Calculations on ZrSiSe4 (space group I41/amd) with GGA-PBEsol yield a unit cell volume (24 atoms) of 587.1 Å³ and a volume per atom of 24.46 Å³.
Calculations on GeN3O2Y3 (space group Fmm2) with r2SCAN meta-GGA yield a cell volume V of 906.7 Å³ and a number of atoms in the cell of 72.